Simulation summary

Crystal  Symmetry  Case  Functional  Remark  Formation energy [eV/atom]  observed
Fe2CuH2As2O10  P-1  -  r²SCAN+U  -  -1.33  -
CuSn2SbTe4  R3m  -  r2SCAN  -  -0.16  -
IrCoMn2  I-4m2  -  r2SCAN  -  -0.25  -
BaZn2O3  Immm  -  r2SCAN  -  -2.00  -
GaPtTe3  R-3  NSP calculation  r²SCAN+rVV10  -  -0.33  -
Sb8Te9  R-3m  -  r²SCAN+rVV10  -  -0.12  -
RuFeV3  C2/m  -  r2SCAN  -  -0.19  -
PuCdF6  R-3m  -  r²SCAN+U  -  -3.29  -
Pb3Y5  P63/mcm  -  revPBE  -  -0.57  formation enthalpy = -535.2 kJ/mol (direct isoperibol calorimetry)
InBa  Pm-3m  -  r2SCAN  -  -0.53  -
In5Ag8Ni  Amm2  -  r2SCAN  -  0.00  -
CaMgO2 (calcium magnesium dioxide)  P4/nmm  -  r2SCAN  -  -2.90  -
OsPbCa2O6  R3  -  r2SCAN  -  -2.02  -
Sn6CuY2  Cmmm  -  r2SCAN  -  -0.42  -
BSi2P  I-42d  -  optB88-vdW  doubtful: it includes the strain energy of another functional's geometry  -0.18  -
Ni2La5As  I4/mcm  -  r2SCAN  -  -0.54  -
InPd5P  P4/mmm  -  r2SCAN  -  -0.60  -
MgYCu2  Fm-3m  -  PET-OMAD-S (machine-learned potential)  -  -0.19  -
RbCrUO6(OH)·H2O  P21/c  -  r2SCAN  -  -2.08  -
CuPd2Mg  P4/mmm  -  HSE06  -  -0.60  -
MnCoRbO4  P21/m  -  r²SCAN+U  -  -1.73  -
Cu6Pd12Sb  R-3  -  r2SCAN  -  -0.15  -
K3NaAg2SbBi  P1  -  r2SCAN  -  -0.44  -
ScVO4 (scandium orthovanadate)  P2/c  -  LDA  -  -3.32  -